DFT results

## Ca₅BaAs₄ (C2/m)
r2SCAN+rVV10 results
bulk over shear modulus: 1.86
longitudinal sound speed: 4.01 km/s
transverse sound speed: 2.24 km/s
mean sound speed: 2.49 km/s
Debye temperature: 237 K
minimum lattice thermal conductivity: 0.48 W/(m K)

## Al₃Ir₂Ca (Cmcm)
r2SCAN results
remark: metallic, and in good metals electrons carry most of the heat
bulk over shear modulus: 2.22
longitudinal sound speed: 4.72 km/s
transverse sound speed: 2.51 km/s
mean sound speed: 2.80 km/s
Debye temperature: 317 K
minimum lattice thermal conductivity: 0.79 W/(m K)

## Pt₂Co₂GeSi (P4mm)
r2SCAN results
remark: metallic, and in good metals electrons carry most of the heat
bulk over shear modulus: 4.03
longitudinal sound speed: 4.64 km/s
transverse sound speed: 2.00 km/s
mean sound speed: 2.26 km/s
Debye temperature: 285 K
minimum lattice thermal conductivity: 0.86 W/(m K)

## SnInHf₆ (Pm3̄)
r2SCAN results
remark: metallic, and in good metals electrons carry most of the heat
bulk over shear modulus: 2.07
longitudinal sound speed: 3.87 km/s
transverse sound speed: 2.10 km/s
mean sound speed: 2.34 km/s
Debye temperature: 250 K
minimum lattice thermal conductivity: 0.58 W/(m K)

## AlLi₃GeO₅ (Pna2₁)
r2SCAN results
bulk over shear modulus: 1.65
longitudinal sound speed: 6.92 km/s
transverse sound speed: 4.01 km/s
mean sound speed: 4.45 km/s
Debye temperature: 608 K
minimum lattice thermal conductivity: 1.8 W/(m K)

## VMn₂Sr₃O₉ (P2/c)
r2SCAN+U results
bulk over shear modulus: 1.78
longitudinal sound speed: 7.01 km/s
transverse sound speed: 3.97 km/s
mean sound speed: 4.42 km/s
Debye temperature: 584 K
minimum lattice thermal conductivity: 1.6 W/(m K)

## ZnRu₂Hf₃ (P4/mmm)
r2SCAN results
remark: metallic, and in good metals electrons carry most of the heat
bulk over shear modulus: 1.90
longitudinal sound speed: 4.78 km/s
transverse sound speed: 2.66 km/s
mean sound speed: 2.96 km/s
Debye temperature: 342 K
minimum lattice thermal conductivity: 0.85 W/(m K)

## Ga₂Mg₃Se₆ (R3)
r2SCAN+rVV10 results
bulk over shear modulus: 2.19
longitudinal sound speed: 3.89 km/s
transverse sound speed: 2.07 km/s
mean sound speed: 2.31 km/s
Debye temperature: 232 K
minimum lattice thermal conductivity: 0.51 W/(m K)